Simulation summary

1. InSbTe in Pnma, temperature: 600, doping: 19: scattering in proportion to the density of states in r2SCAN with spin-orbit coupling Seebeck coefficient with 10¹⁹ electrons per cm³ at 600 K, with scattering in proportion to the density of states -213 μV/K, Seebeck coefficient with 10¹⁹ holes per cm³ at 600 K, with scattering in proportion to the density of states 362 μV/K
2. CdSb2 in I4122, temperature: 600, bands: hse06, doping: 19: Boltzmann transport with scattering in proportion to the density of states (r2SCAN's bands fitted to HSE06's, with spin-orbit coupling) Seebeck coefficient with 10¹⁹ electrons per cm³ at 600 K, with scattering in proportion to the density of states -122 μV/K, Seebeck coefficient with 10¹⁹ holes per cm³ at 600 K, with scattering in proportion to the density of states 178 μV/K